First-principles data

Formula & Symmetry & System & Functional & Adsorption energy of O by HSE06+D4 [eV] & Adsorption energy of S by HSE06+D4 [eV] & Adsorption energy of O less that of S by HSE06+D4 [eV] \\
\hline
Sm2Ga2Te & R-3m & (01-15) surface & the study of adsorption in HSE06+D4 (starting from r2SCAN's structures) & -1.46 & -2.42 & 0.957 \\